{"formula": "PbMgS2", "sg": "C2/m", "xc": "DFT-r2SCAN", "formation energy from the elements [eV/atom]": -1.11}